Simulation summary

## CaCu3Co4O12 in #204
r²SCAN results
bulk modulus: 231 GPa

## Si(110) (Fd-3m)/CuBr(110) (F-43m)
HSE results
remark: this method missed its lab check
valence offset (film less substrate): -0.05 eV
conduction offset (film less substrate): -1.10 eV

## Au4In3Sb3 in P3m1
GGA-PBEsol results
formation energy: -0.13 eV/atom

## BaCo(PO4)2 in #148, at T = 300 K
r2SCAN+U results
median speed (heat carriers along the best direction): 2.2 km/s
median lifetime (heat carriers along the best direction): 4.8 ps